DFT results

MgAg₈Ga₂ (C2/m)
functional: r²SCAN
E above hull: 12 meV atom⁻¹
cohesive energy Ec: 2.80 eV/atom
N(EF): 0.24 per eV per atom
unenhanced Sommerfeld coefficient γ: 6.4 mJ/(mol K²)
crystal density: 9.08 g cm⁻³

ErH3 (P-3c1)
functional: r²SCAN
E above hull: 0.0 meV atom⁻¹
N(EF): 0.006 per eV per atom
unenhanced Sommerfeld coefficient γ: 0.060 mJ/(mol K²)
crystal density: 7.80 g cm⁻³
measured: ErH3 (hexagonal, P-3c1): density 7.6 g/cm³ (approximate)

SrCaCu₃ (Cmcm)
functional: r²SCAN
E above hull: 40 meV atom⁻¹
cohesive energy Ec: 3.17 eV/atom
N(EF): 0.44 per eV per atom
unenhanced Sommerfeld coefficient γ: 5.20 mJ/(mol K²)
crystal density: 4.67 g cm⁻³

FrHgF₅ (Imma)
functional: r²SCAN
E above hull: 3 meV atom⁻¹
N(EF): 0.42 per eV per atom
unenhanced Sommerfeld coefficient γ: 6.86 mJ/(mol K²)
crystal density: 5.75 g cm⁻³
SOC-corrected formation energy: -1.677 eV/atom